crystal & symmetry & method & result \\
\hline
Sc6IrZn3 & P21/m & r²SCAN & first-neighbor distance r(Sc–Ir) 2.67 Å; first-neighbor distance r(Sc–Zn) 2.75 Å \\
La5Ir2AgIn2 & P4/mbm & r²SCAN & first-neighbor distance r(La–Ir) 2.82 Å; first-neighbor distance r(Ir–In) 3.04 Å; first-neighbor distance r(La–Ag) 3.30 Å \\
Sr2Rh3As4 & P4mm & r²SCAN & first-neighbor distance r(Rh–As) 2.45 Å; first-neighbor distance r(Sr–As) 3.17 Å \\
Zr3Ru3SiP2 & P-62m & r²SCAN & first-neighbor distance r(Ru–P) 2.49 Å; first-neighbor distance r(Ru–Si) 2.49 Å; first-neighbor distance r(Zr–P) 2.72 Å \\
cubic cesium tin tribromide & - & r2SCAN+rVV10 & first-neighbor distance r(Sn–Br) 2.89 Å; first-neighbor distance r(Cs–Br) 4.08 Å \\
NpSe2Br2 & C2/m & r2SCAN+rVV10 & NN Se–Se separation 2.32 Å; first-neighbor distance r(Np–Br) 2.87 Å \\
La3Pt2Si4 & C2/m & r²SCAN & first-neighbor distance r(Pt–Si) 2.40 Å; first-neighbor distance r(La–Si) 3.22 Å \\
Tl2MnAcCl8 & P-1 & r2SCAN+U+rVV10 & first-neighbor distance r(Mn–Cl) 2.23 Å; first-neighbor distance r(Ac–Cl) 2.90 Å; first-neighbor distance r(Tl–Cl) 3.04 Å \\
Nb3Mn8Si & P3m1 & r²SCAN & NN Mn–Mn separation 2.37 Å; first-neighbor distance r(Mn–Si) 2.79 Å; first-neighbor distance r(Nb–Si) 2.79 Å; first-neighbor distance r(Nb–Mn) 2.80 Å \\
SmRu2CP & Cmcm & r²SCAN & first-neighbor distance r(Ru–C) 1.86 Å; first-neighbor distance r(Ru–P) 2.43 Å; first-neighbor distance r(Sm–C) 2.66 Å \\
MgNi6Ga6 & Immm & r²SCAN & first-neighbor distance r(Ni–Ga) 2.44 Å; first-neighbor distance r(Mg–Ga) 2.68 Å \\
V2MoRh & P4/mmm & r²SCAN & first-neighbor distance r(V–Mo) 2.60 Å; first-neighbor distance r(V–Rh) 2.66 Å \\
Ho5Rh3 & P63/mcm & r²SCAN & first-neighbor distance r(Ho–Rh) 2.83 Å \\
YAgSiS4 & P21/m & r²SCAN & first-neighbor distance r(Si–S) 2.07 Å; first-neighbor distance r(Ag–S) 2.57 Å; first-neighbor distance r(Y–S) 2.71 Å \\
Y2RhPt & P4/mmm & r²SCAN & first-neighbor distance r(Y–Rh) 2.97 Å; first-neighbor distance r(Y–Pt) 3.00 Å \\
Pa2Sn2Se7 & Imm2 & r2SCAN+rVV10 & first-neighbor distance r(Sn–Se) 2.73 Å; first-neighbor distance r(Pa–Se) 2.81 Å \\